Computed values

CrGeS3 [R-3] / r2SCAN+rVV10 / exfoliation energy 20.4 meV/Å² / exfoliation energy without the dispersion term 4.65 meV/Å²
orthorhombic Ir2 Ni1 Se5 [Cmcm] / r2SCAN+rVV10 / exfoliation energy 21.8 meV/Å² / exfoliation energy 75 meV/atom / layer states at Fermi level 0.43 per eV per atom / layer work function 5.09 eV / layer thickness between outermost nuclei 3.99 Å